DFT results

Crystal & Space group & Method & Result \\
\hline
BiZnCs & P6_3/mmc & r²SCAN+rVV10 & unit cell volume 229.0 Å³; number of atoms in the cell 6; volume per atom 38.17 Å³ \\
Y4CoCuS2 & Amm2 & SevenNet-0 (machine-learned potential) & unit cell volume 338.7 Å³; number of formula units Z 2 \\
Mn2Cs2Cl7 & Cmmm & r²SCAN+U+rVV10 & unit cell volume (Z = 2) 662.9 Å³ \\
Sc4GeS3 & I4/mmm & SevenNet-0 (machine-learned potential) & unit cell volume 297.7 Å³; number of formula units Z 2; volume per atom 18.61 Å³ \\
InYOTe2 & P4/nmm & PBEsol & unit cell volume (10 atoms) 254.6 Å³ \\
NiRhV2 & P4/mmm & r2SCAN & unit cell volume 50.37 Å³; number of formula units Z 1 \\
Au2CuKS2 & C2/m & r²SCAN+rVV10 & unit cell volume (Z = 2) 289.3 Å³ \\
SrAu10In & Pmmm & r2SCAN & unit cell volume 251.6 Å³; number of atoms in the cell 12 \\